Sr3NTe [Pm-3m] / r²SCAN+rVV10 / net moment per formula unit 0.00 μB
Ru3Ge5As2 [I-43m] / DFT (r2SCAN) / net moment per formula unit 0.00 μB
LiSbF6 [Fm-3m] / r²SCAN+rVV10 / net moment per formula unit 0.00 μB
RbPt2Te3 [R-3m] / r²SCAN+rVV10 / net moment per formula unit 0.00 μB
InMo3Se3 [P63/m] / r²SCAN+rVV10 / net moment per formula unit 0.00 μB
CoTa [Pm-3m] / SCAN (remark: not the ground state) / net moment per formula unit 1.90 μB
Ca2CuFe2O5 [Cmmm] / PBE+U / net moment per formula unit 0.00 μB
W3Sb2O12 [P-3m1] / DFT (r2SCAN) / net moment per formula unit 0.00 μB
CaCu6Ge2 [Cmcm] / DFT (r2SCAN) / net moment per formula unit 0.00 μB
PbHgSe [Cmme] / r²SCAN+rVV10 / net moment per formula unit 0.00 μB
YAsO3 [P21/c] / DFT (r2SCAN) / net moment per formula unit 0.00 μB
CaCoO3 [C2/c] / r²SCAN+U / net moment per formula unit 0.00 μB